Simulation summary

We ran r²SCAN+rVV10 on K2BaSbH (P4/mmm) and found that its unit cell volume (5 atoms) is 153.2 Å³ and its volume per atom is 30.65 Å³.